Simulation summary

According to r²SCAN, rhombohedral AgZnF3 in R-3 has a shear modulus of 10.7 GPa, a Young's modulus of 30.7 GPa, a Poisson ratio of 0.44, a density of 5.56 g/cm³, a hydrostatic bulk modulus of 80.8 GPa and a universal anisotropy index of 1.4.

According to r²SCAN, rhombohedral ZnIn2Se3 in R3m has a shear modulus of 15 GPa and a Young's modulus of 38 GPa.

At the r²SCAN level, hexagonal CaNi3Ga2 in P6/mmm shows a shear modulus of 68.6 GPa, a Young's modulus of 173 GPa, a Poisson ratio of 0.26, a density of 6.65 g/cm³, a hydrostatic bulk modulus of 118 GPa and a universal anisotropy index of 0.10.

At the r²SCAN level, YCoRuB2 in I-4m2 shows a shear modulus of 85.8 GPa, a Young's modulus of 212 GPa, a Poisson ratio of 0.24, a density of 6.84 g/cm³, a hydrostatic bulk modulus of 129 GPa and a universal anisotropy index of 0.92.

According to r²SCAN, orthorhombic CrRh3Zn2 in Cmmm has a shear modulus of 89.1 GPa, a Young's modulus of 233 GPa, a Poisson ratio of 0.31, a density of 10.2 g/cm³, a hydrostatic bulk modulus of 201 GPa and a universal anisotropy index of 0.93.

According to r²SCAN, Na2O2 in P-62m has a shear modulus of 35.1 GPa, a Young's modulus of 87.4 GPa, a Poisson ratio of 0.25, a density of 2.67 g/cm³, a hydrostatic bulk modulus of 57.4 GPa and a universal anisotropy index of 0.08. As measured, Na2O2 (P-62m) has a density of 2.6 g/cm³ (hexagonal).

According to r²SCAN, Dy(SeO3)Cl in Pnma has a shear modulus of 22.3 GPa, a Young's modulus of 57.3 GPa, a Poisson ratio of 0.28, a density of 4.86 g/cm³, a hydrostatic bulk modulus of 34.2 GPa and a universal anisotropy index of 5.7.

At the r²SCAN level, orthorhombic Ti3SnN in Cmcm shows a shear modulus of 70 GPa and a Young's modulus of 182 GPa.

According to r2SCAN+rVV10, trigonal Pb5Bi2S8 in P-3m1 has a shear modulus of 26 GPa and a Young's modulus of 66 GPa.

At the r2SCAN+U level, orthorhombic CoVO4 in Cmcm shows a shear modulus of 73.4 GPa, a Young's modulus of 183 GPa, a Poisson ratio of 0.25, a density of 4.52 g/cm³, a hydrostatic bulk modulus of 118 GPa and a universal anisotropy index of 0.31.

According to r²SCAN, tetragonal La2Ir4GeAs3 in P-4m2 has a shear modulus of 62.9 GPa, a Young's modulus of 167 GPa, a Poisson ratio of 0.33, a density of 12 g/cm³, a hydrostatic bulk modulus of 164 GPa and a universal anisotropy index of 0.14.

At the r²SCAN level, tetragonal VIr3Al2 in P4/mmm shows a shear modulus of 142 GPa, a Young's modulus of 359 GPa, a Poisson ratio of 0.27, a density of 13.9 g/cm³, a hydrostatic bulk modulus of 256 GPa and a universal anisotropy index of 0.32.

At the r²SCAN level, orthorhombic Zn2CrN3 in Cmc21 shows a shear modulus of 67 GPa and a Young's modulus of 178 GPa.

According to r2SCAN+rVV10, orthorhombic K3Na2SnAs3 in Cmce has a shear modulus of 13.6 GPa, a Young's modulus of 34.2 GPa, a Poisson ratio of 0.26, a density of 3.22 g/cm³, a hydrostatic bulk modulus of 23.4 GPa and a universal anisotropy index of 0.42.

According to r²SCAN, monoclinic La5Ti2O12 in C2/m has a shear modulus of 51.0 GPa, a Young's modulus of 136 GPa, a Poisson ratio of 0.33, a density of 5.66 g/cm³, a hydrostatic bulk modulus of 135 GPa and a universal anisotropy index of 0.16.

According to r2SCAN+rVV10, hexagonal Sr2Ag2BiAs in P-6m2 has a shear modulus of 28.5 GPa, a Young's modulus of 71.5 GPa, a Poisson ratio of 0.25, a density of 6.90 g/cm³, a hydrostatic bulk modulus of 44.6 GPa and a universal anisotropy index of 0.38.